DFT results

* TaScC2 (Pmmn, #59): PBEsol unit-cell volume 91.63 Å³, number of formula units Z 2
* B1 LaSe: PET-OMat-S (machine-learned potential) volume of the conventional unit cell (Z = 4) 227.4 Å³, volume per atom 28.43 Å³
* MoSiC2 (P63mc): PBEsol unit cell volume 91.94 Å³, number of formula units Z 2
* Bi2Hf3 (R-3m, #166): HSE06 volume of the unit cell (hexagonal axes) 752.4 Å³, number of atoms in the cell 30
* AlNb6Ta (Pm-3, #200): r²SCAN conventional cell volume 143.1 Å³, number of atoms in the cell 8
* AlSc2N3 (Pmmm, #47): HSE06 unit cell volume (Z = 2) 124.6 Å³, volume per atom 10.38 Å³
* GaY2ScN4 (R-3m, #166): LDA cell volume (hexagonal axes) 287.6 Å³, number of formula units Z 3
* MnSr8Ge (P6_3/mmc, #194): r²SCAN unit cell volume (20 atoms) 972.8 Å³, volume per atom 48.64 Å³
* Y6Mg5Bi (Immm): r²SCAN cell volume V 659.0 Å³, number of formula units Z 2
* AuGeSe3 (P2_1/c, #14): r2SCAN+rVV10 unit cell volume 496.0 Å³, number of formula units Z 4, volume per atom 24.80 Å³
* In4BAs4Sb (R3m, #160): PBEsol unit-cell volume (hexagonal axes) 794.5 Å³, number of formula units Z 3, volume per atom 26.48 Å³
* Al2GaCu8 (P-1, #2): r²SCAN volume of the unit cell (11 atoms) 134.1 Å³, volume per atom 12.19 Å³